| Compound | Symmetry | Case | Method | Remark | Result | measured |
|---|---|---|---|---|---|---|
| CsUNpO6 | Imma, #74 | - | r²SCAN | - | Np spin moment magnitude (with SOC) 1.58 μ_B | - |
| RbAlF4 | P4/mmm, #123 | CB electrons | r2SCAN with spin–orbit coupling | - | Seebeck coefficient (1e+18 cm⁻³ doping, 300 K) -406 uV/K; Seebeck coefficient (1e+19 cm⁻³ doping, 300 K) -215 uV/K; Seebeck coefficient (1e+20 cm⁻³ doping, 300 K) -69 uV/K | - |
| TiSe2 | Pbcn, #60 | (001) in-plane biaxial strain of -1.6% | GFN1-xTB (tight binding) | doubtful: it relaxed to a cell whose proportions differ from the given one's by over 8% | lowest optical phonon frequency at Γ (imaginary shown as negative) 56.08 cm⁻¹ | - |
| InTeSe2 | P42212, #94 | - | r2SCAN+rVV10 | - | magnetic moment 0.00 μB per atom | - |
| KCaBeCl5 | C2/c, #15 | - | r2SCAN+rVV10 | - | average Bader charge of K 0.88 e; average Bader charge of Ca 1.60 e; average Bader charge of Be 1.73 e; average Bader charge of Cl -0.84 e | - |
| Tl3InF6 | Fm-3m, #225 | - | r²SCAN | - | In–F nearest-neighbor distance 2.07 Å; Tl–F nearest-neighbor distance 2.58 Å | - |
| In3PAs2 | P21, #4 | neutral As monovacancy (VAs) (site 1 of 2), 24-atom cell, μi = μi(pure element) | OFR2 | doubtful: it includes the strain energy of another functional's geometry | energy of formation 2.65 eV | - |
| Ba2SnO2Se2 | I4/mmm, #139 | - | r²SCAN | - | electric field gradient Vzz at Ba 8.99 ×10²¹ V/m²; barium electric field gradient (EFG) asymmetry parameter 0.00; Ba quadrupolar coupling magnitude 51.3 MHz; Ba NQR frequency ν_NQR (highest line) 25.6 MHz; electric field gradient Vzz at Sn -12.4 ×10²¹ V/m²; tin electric field gradient (EFG) asymmetry parameter 0.00 | - |
| Sc3InC2 | P63/mmc, #194 | - | r²SCAN | - | ωp 3.71 eV; Fermi velocity vF (rms) 6.48 ×10⁵ m/s; ρλ 31.1 ×10⁻¹⁶ Ω m²; smallest intraband plasma frequency 0.64 eV; largest principal value of ωp 4.52 eV; ρλ product along the best axis 21.5 ×10⁻¹⁶ Ω m² | - |
| Sr2Mn2SnO8(110) | C2/m, #12 | 15.5 Å thin film | GGA-PBEsol | - | surface IP 4.13 eV | - |
| C17H19ClN2S | Pc, #7 | - | r2SCAN with spin–orbit coupling | - | spin splitting of the valence band 1 meV; conduction-band spin splitting 0.00 meV | - |
| MnPd2 | Pnma | (210) surface | r²SCAN | - | surface energy per unit area 1.53 J m-2 | - |
| L12 MnPt3 | Pm-3m, #221 | - | r²SCAN | - | magnetisation μ0M 0.89 T; degree of spin polarisation at the Fermi energy 22 % | saturation magnetisation = 0.5 T (AuCu3 type, 293 K) |
| Rb6PoO6 | R-3, #148 | - | r2SCAN with spin–orbit coupling | - | spin splitting of the valence band 0.00 meV; VB spin-splitting coefficient α 0.00 eV Å; conduction-band spin splitting 0.00 meV; k-linear conduction-band spin-splitting coefficient 0.00 eV Å | - |
| Ti6AlSn | P-6m2, #187 | - | r²SCAN | metallic, and in good metals electrons carry most of the heat | B/G 3.16; speed of longitudinal sound waves 5.81 km s⁻¹; transverse speed of sound 2.74 km s⁻¹; average speed of sound 3.09 km s⁻¹; T_Debye 356 K; minimal lattice thermal conductivity (k_min) 0.94 W/m·K | - |
| CrTiSbO6 | P2/c, #13 | - | r2SCAN+U | - | maximum local moment m_max 2.33 μ_B; magnetisation μ0M 0.00 T; energy gain of the FM state over the most stable alternative spin configuration -56 meV per magnetic atom | - |